First-principles data

Compound  Symmetry  Theory  Result
lanthanum tantalum oxynitride  Fmmm  r²SCAN  d$_{NN}$(Ta–O) 2.04 Å; d$_{NN}$(Ta–N) 2.06 Å; d$_{NN}$(La–N) 2.53 Å
ordered KTe$_{0.5}$Se$_{1.5}$  P2$_{1}$/c  r²SCAN+rVV10  d$_{NN}$(Te–Se) 2.50 Å; d$_{NN}$(K–Se) 3.26 Å
CsNaV2Cl8  R-3  r²SCAN+U+rVV10  d$_{NN}$(V–Cl) 2.23 Å; d$_{NN}$(Na–Cl) 2.78 Å; d$_{NN}$(Cs–Cl) 3.65 Å
C$_{15}$H$_{14}$N$_{2}$OS$_{2}$  P-1  r²SCAN+rVV10  d$_{NN}$(H–N) 1.02 Å; d$_{NN}$(C–H) 1.08 Å; d$_{NN}$(C–O) 1.23 Å; d$_{NN}$(C–N) 1.34 Å; first-neighbor distance r(C–C) 1.38 Å; d$_{NN}$(C–S) 1.68 Å